First-principles data

When HfSiC₂ (#186) is calculated with PET-OMat-S (machine-learned potential), the unit-cell volume (8 atoms) is 106.9 Å³ and the volume per atom is 13.37 Å³.

When Zn₄HgS₅ (#119) is calculated with AM05, the cell volume V is 410.8 Å³ and the number of formula units Z is 2.

When In₄NAs₃ (#156) is calculated with DFT-r2SCAN, the unit cell volume is 200.3 Å³ and the number of atoms in the cell is 8.

We ran PET-OMAD-S (machine-learned potential) on C49 TiSi2 (Cmcm) and found that its unit-cell volume is 167.0 Å³ and its number of atoms in the cell is 12.

We ran DFT-r2SCAN on SrTiSb2 (R-3m) and found that its unit cell volume (hexagonal axes) is 341.3 Å³, its number of atoms in the cell is 12 and its volume per atom is 28.45 Å³.

When zinc blende GaN is calculated with SevenNet-0 (machine-learned potential), the conventional cell volume (Z = 4) is 93.93 Å³.

We ran DFT-r2SCAN on SnAg₃ (#194) and found that its unit cell volume (8 atoms) is 150.7 Å³ and its volume per atom is 18.84 Å³.

We ran r²SCAN+rVV10 on AgScC₂O₆ (#148) and found that its conventional cell volume (hexagonal axes, Z = 3) is 336.9 Å³.

We ran PW91 on LiNaC₂ (#44) and found that its unit-cell volume is 124.0 Å³ and its number of formula units Z is 2.

We ran DFT-r2SCAN on V-phase Ni₄Nb₄Si₇ and found that its volume of the conventional unit cell (Z = 4) is 784.8 Å³.

When TiCuSiAs (P4/nmm) is calculated with DFT-r2SCAN, the unit-cell volume is 116.6 Å³ and the number of atoms in the cell is 8.

We ran DFT-r2SCAN on In31CmO48 (R-3) and found that its cell volume V (hexagonal axes, 240 atoms) is 3173 Å³.

When Sr3As2S6 (C2/c) is calculated with optB86b-vdW, the unit-cell volume is 1127 Å³ and the number of atoms in the cell is 44.

We ran DFT (LDA) on B2 TiRu (#221) and found that its cell volume is 27.78 Å³ and its number of atoms in the cell is 2.

When GaInCs₂Br₆ (#225) is calculated with r²SCAN+rVV10, the unit cell volume is 1389 Å³, the number of formula units Z is 4 and the volume per atom is 34.72 Å³.

We ran DFT-PBEsol on TiNbN₂ (#187) and found that its cell volume is 39.53 Å³ and its number of atoms in the cell is 4.

We ran DFT-PBEsol on GeBiSbS₄ (#119) and found that its unit-cell volume (Z = 2) is 323.5 Å³.

We ran DFT-PBE on TaTiBa₂O₆ (#123) and found that its unit cell volume (10 atoms) is 136.2 Å³.

When VAl₄MgO₈ (#160) is calculated with r²SCAN+U, the conventional cell volume (hexagonal axes, Z = 3) is 402.8 Å³ and the volume per atom is 9.590 Å³.

We ran PW91 on Cr₃VSi₄ (#146) and found that its volume of the unit cell (hexagonal axes, 24 atoms) is 299.2 Å³.

When CdZnS2 (R3m) is calculated with MACE-MPA-0 (machine-learned potential), the cell volume V (hexagonal axes, 24 atoms) is 555.4 Å³ and the volume per atom is 23.14 Å³.

When W₂ScCuO₈ (#15) is calculated with r²SCAN+D3(BJ), the unit cell volume is 540.1 Å³ and the number of formula units Z is 4.

When MoZrS₄ (#187) is calculated with GFN1-xTB (tight binding) (remark: doubtful: it relaxed to a cell whose proportions differ from the given one's by over 8%), the cell volume V is 116.8 Å³, the number of atoms in the cell is 6 and the volume per atom is 19.47 Å³.

When Li2TiF6 (P-31m) is calculated with PET-MAD-S 1.6 (machine-learned potential), the cell volume V (9 atoms) is 90.25 Å³ and the volume per atom is 10.03 Å³.